Computed values

At the MACE-MPA-0 (machine-learned potential) level, a 2D sheet of Sn3TeSeS4 shows a maximum zone-centre vibrational frequency of the computational cell of 280.8 cm⁻¹ and a mixing enthalpy ΔH_mix with respect to Sn3Se2S4 and Sn3Te2S4 in the same 2D structure of 0.487 meV atom⁻¹. According to r2SCAN+D3(BJ), KAlO2 (potassium aluminate) (I-42d, #122) has a maximum zone-centre vibrational frequency of the computational cell of 867.3 cm⁻¹.